{"formula": "triclinic Na4TcO5", "sg": "P-1, no. 2", "xc": "r²SCAN shifted to the HSE06 gap", "calculated absorption onset relative to the band gap [eV]": 0.01, "lowest photon energy with direct absorption coefficient α_dir ≥ 10 μm⁻¹ [eV]": 1.94, "direct optical absorption coefficient α at λ = 589 nm [per μm]": 31, "ideal solar conversion efficiency of a 0.5 micron thick PV cell without phonon-assisted absorption [%]": 19.6}
{"formula": "orthorhombic CsGdMgTe3", "sg": "Cmcm, no. 63", "xc": "r²SCAN+rVV10", "me* [m0]": 27.00}
{"formula": "tetragonal Ba2Pt5P", "sg": "I4mm, no. 107", "xc": "DFT-r2SCAN", "shear modulus of elasticity [GPa]": 40.3, "Young's modulus E [GPa]": 108, "Poisson's ratio (μ)": 0.34, "mass per unit volume [g/cm3]": 11.9, "hydrostatic bulk modulus [GPa]": 114, "universal anisotropic index": 0.14}
{"formula": "hexagonal Tb5Zr3Ni16As12", "sg": "P-62m, no. 189", "xc": "DFT-r2SCAN", "DOS at the Fermi level [per eV per atom]": 0.50}
{"formula": "Ni7Pt", "sg": "Fm-3m", "xc": "DFT-PBEsol", "minority-spin electron-phonon coupling constant λ": 0.35, "minority-spin transport electron-phonon coupling constant": 0.39}
{"formula": "rutile SnO2", "sg": "P42/mnm", "case": "F on O's site next to a vacancy of O", "xc": "DFT-HSE06", "binding energy for F_{O}[1+] + v_{O}[2+] ⇌ (F_{O}–v_{O})[3+] (positive if bound) [eV]": -0.55, "binding energy for F_{O}[1+] + v_{O}[0] ⇌ (F_{O}–v_{O})[1+] (positive if bound) [eV]": 0.36}
{"formula": "orthorhombic Ta2Pt3Se8", "sg": "Pbam, no. 55", "case": "small electron polaron", "xc": "DFT-r2SCAN", "remark": "no self-trapped carrier was found", "E_trap [eV]": 0.00}
{"formula": "cubic Ta(110)/cubic BaS(100), coincidence cell 2", "xc": "r²SCAN+rVV10", "shortest film–substrate distance [Å]": 2.59, "interface dipole [eV]": 3.07}
{"formula": "(112)-oriented tetragonal PrPdIn5 surface", "sg": "P4/mmm, no. 123", "xc": "RPBE", "DFT (RPBE) adsorption energy for H* [eV]": 0.15}
{"formula": "K4Tl3ScO8", "sg": "R-3m", "xc": "DFT-HSE06", "calculated electronic band gap Eg with SOC included [eV]": 2.25}
{"formula": "orthorhombic Al3PAs2", "sg": "Immm, no. 71", "xc": "MACE-MPA-0 (machine-learned potential)", "shear modulus (VRH average) [GPa]": 42.32, "Hill-averaged Young's modulus [GPa]": 109.8, "polycrystalline Poisson's ratio ν (Hill average)": 0.298, "polycrystalline longitudinal sound velocity [km s⁻¹]": 5.973, "transverse elastic wave velocity in the polycrystal [km s⁻¹]": 3.206, "Debye temperature from elastic constants [K]": 409.8}
{"formula": "VTiB2", "sg": "Amm2", "case": "at 10 GPa", "xc": "DFT-r2SCAN", "electronic density of states near the Fermi level (within about 0.2 eV) [states/eV per atom]": 0.424, "mean Fermi speed [10⁵ m/s]": 4.022}